Task: estimate the DFT-r2SCAN result for MgNi4Ga8 (I4/mmm).
Answer: ε_2^inter(3 eV) 14 and ε_2^inter(5 eV) 11

Task: estimate the DFT-r2SCAN result for HfCoRu2C (P4/mmm).
Answer: ε_2^inter(3 eV) 27 and ε_2^inter(5 eV) 13

Q: What does DFT-r2SCAN give for Sr2Pt4Ga3Ge (P-4m2)?
A: The ε_2^inter(3 eV) is 6.4 and the ε_2^inter(5 eV) is 5.1.

Task: estimate the DFT-r2SCAN result for MgTa4Se8 (P6_3/mmc).
Answer: ε_2^inter(3 eV) 7.1 and ε_2^inter(5 eV) 11

Q: What does r2SCAN+rVV10 give for Sr4GaAs4 (P4_2/nmc)?
A: The ε_2^inter(3 eV) is 6.9 and the ε_2^inter(5 eV) is 8.5.

Task: estimate the DFT-r2SCAN result for AcRuIrGe2 (I-4m2).
Answer: ε_2^inter(3 eV) 11 and ε_2^inter(5 eV) 9.3

Q: What does DFT-r2SCAN give for BaNi2P3 (Cmcm)?
A: The ε_2^inter(0.5 eV) is 21, the ε_2^inter(0.75 eV) is 22, the ε_2^inter(1 eV) is 25, the ε_2^inter(1.25 eV) is 16, the ε_2^inter(1.5 eV) is 18 and the ε_2^inter(2 eV) is 15.

Q: What does DFT-r2SCAN give for LaAgGa5 (P4/mmm)?
A: The ε_2^inter(3 eV) is 11 and the ε_2^inter(5 eV) is 6.6.

Task: estimate the DFT-r2SCAN result for Pd2CuAu3In3 (P-62m).
Answer: ε_2^inter(0.5 eV) 86, ε_2^inter(0.75 eV) 105, ε_2^inter(1 eV) 43, ε_2^inter(1.25 eV) 25, ε_2^inter(1.5 eV) 16 and ε_2^inter(2 eV) 7.4

Task: estimate the DFT-r2SCAN result for Y2Ni3AlSi4 (P-4m2).
Answer: ε_2^inter(0.5 eV) 51, ε_2^inter(0.75 eV) 28, ε_2^inter(1 eV) 21, ε_2^inter(1.25 eV) 13, ε_2^inter(1.5 eV) 14 and ε_2^inter(2 eV) 17

Task: estimate the DFT-r2SCAN result for Mg3Cu8Sn (R3m).
Answer: ε_2^inter(3 eV) 9.0 and ε_2^inter(5 eV) 4.9

Task: estimate the DFT-r2SCAN result for Hf8Bi (I4/mmm).
Answer: ε_2^inter(0.5 eV) 59, ε_2^inter(0.75 eV) 47, ε_2^inter(1 eV) 41, ε_2^inter(1.25 eV) 38, ε_2^inter(1.5 eV) 31 and ε_2^inter(2 eV) 19

Q: What does DFT-r2SCAN give for Ca3Rh2Zn4 (C2/m)?
A: The ε_2^inter(3 eV) is 7.9 and the ε_2^inter(5 eV) is 3.5.

Task: estimate the DFT-r2SCAN result for MgTiCoPt (F-43m).
Answer: ε_2^inter(3 eV) 16 and ε_2^inter(5 eV) 7.4

Q: What does DFT-r2SCAN give for Ag5In4 (P-1)?
A: The ε_2^inter(0.5 eV) is 108, the ε_2^inter(0.75 eV) is 53, the ε_2^inter(1 eV) is 35, the ε_2^inter(1.25 eV) is 27, the ε_2^inter(1.5 eV) is 20 and the ε_2^inter(2 eV) is 13.

Q: What does DFT-r2SCAN give for Sr6Ag5Ga (Immm)?
A: The ε_2^inter(3 eV) is 6.2 and the ε_2^inter(5 eV) is 4.2.

Q: What does r2SCAN+rVV10 give for KYCuS3 (P2_1/m)?
A: The ε_2^inter(0.5 eV) is 6.7, the ε_2^inter(0.75 eV) is 4.1, the ε_2^inter(1 eV) is 1.9, the ε_2^inter(1.25 eV) is 1.0, the ε_2^inter(1.5 eV) is 0.98 and the ε_2^inter(2 eV) is 1.5.

Task: estimate the DFT-r2SCAN result for TaNb12Sn3 (Pmmm).
Answer: ε_2^inter(3 eV) 19 and ε_2^inter(5 eV) 11

Task: estimate the r2SCAN+rVV10 result for BaBi (C2/m).
Answer: ε_2^inter(0.5 eV) 2.2, ε_2^inter(0.75 eV) 4.3, ε_2^inter(1 eV) 5.7, ε_2^inter(1.25 eV) 5.2, ε_2^inter(1.5 eV) 7.0 and ε_2^inter(2 eV) 9.8

Task: estimate the DFT-r2SCAN result for AuZn4Ga (Imma).
Answer: ε_2^inter(0.5 eV) 133, ε_2^inter(0.75 eV) 80, ε_2^inter(1 eV) 61, ε_2^inter(1.25 eV) 33, ε_2^inter(1.5 eV) 25 and ε_2^inter(2 eV) 32

Task: estimate the DFT-r2SCAN result for Ba4In2P (I4/mmm).
Answer: ε_2^inter(0.5 eV) 18, ε_2^inter(0.75 eV) 17, ε_2^inter(1 eV) 16, ε_2^inter(1.25 eV) 11, ε_2^inter(1.5 eV) 10 and ε_2^inter(2 eV) 7.4

Q: What does DFT-r2SCAN give for ScIr7 (Fm-3m)?
A: The ε_2^inter(3 eV) is 15 and the ε_2^inter(5 eV) is 9.9.

Q: What does DFT-r2SCAN give for W3Ru3Ir2 (Pmmm)?
A: The ε_2^inter(3 eV) is 26 and the ε_2^inter(5 eV) is 14.

Task: estimate the DFT-r2SCAN result for Ti3PtN (Imma).
Answer: ε_2^inter(0.5 eV) 42, ε_2^inter(0.75 eV) 44, ε_2^inter(1 eV) 35, ε_2^inter(1.25 eV) 33, ε_2^inter(1.5 eV) 26 and ε_2^inter(2 eV) 20